At the r²SCAN+U level, the lanthanum molybdenum oxide La3MoO7 in No. 31 shows an energy above hull of 6 meV/atom and a density of 6.32 g/cm³.
At the PBEsol level, Ag3InAl2Se6 in I-4 shows a formation energy of -0.50 eV per atom.